DFT results

According to rigid-ion Morse (force field), the zirconium oxide ZrO2 (Pca21) has a unit-cell volume (12 atoms) of 137.0 Å³.
At the r2SCAN+SOC level, YZr3 (P-6m2) shows a unit-cell volume (4 atoms) of 101.5 Å³.
At the r2SCAN level, the potassium lithium zinc sulfide K2Li2Zn3S5 (I-4) shows a unit-cell volume of 1049 Å³, a number of atoms in the cell of 48 and a volume per atom of 21.85 Å³.
According to PBEsol, the neodymium yttrium sulfide NdY3S6 (P21/m) has a unit-cell volume (Z = 2) of 455.5 Å³.